| compound | space group | method | result |
|---|---|---|---|
| NbTc<sub>2</sub>Zr | P4/mmm, No. 123 | r2SCAN meta-GGA | unscreened free-carrier plasma energy ħω_p 6.69 eV; lowest principal unscreened plasma frequency 6.54 eV; ħω of the lowest plasmon 11.68 eV; solar absorptivity of the opaque material 40 %; visible light transmission (VLT) through a 10 nm film 12 %; width of the hyperbolic region 0.00 eV |
| AlCa<sub>2</sub>In<sub>8</sub> | P4/mmm, No. 123 | r2SCAN meta-GGA | unscreened free-carrier plasma energy ħω_p 5.94 eV; lowest principal unscreened plasma frequency 5.58 eV; ħω of the lowest plasmon 11.45 eV; plasmonic figure of merit −ε′/ε″ at 633 nm 1.3; solar absorptivity of the opaque material 19 %; visible light transmission (VLT) through a 10 nm film 20 % |
| Au2ZnBi | P21/m | r2SCAN meta-GGA | unscreened free-carrier plasma energy ħω_p 6.18 eV; lowest principal unscreened plasma frequency 5.83 eV; ħω of the lowest plasmon 11.44 eV; plasmonic figure of merit −ε′/ε″ at 633 nm 0.51; solar absorptivity of the opaque material 28 %; visible light transmission (VLT) through a 10 nm film 18 % |
| Ba2Al2Sn5 | P4/mmm | r2SCAN meta-GGA | unscreened free-carrier plasma energy ħω_p 5.10 eV; lowest principal unscreened plasma frequency 3.63 eV; ħω of the lowest plasmon 11.93 eV; plasmonic figure of merit −ε′/ε″ at 633 nm 0.71; solar absorptivity of the opaque material 29 %; visible light transmission (VLT) through a 10 nm film 21 % |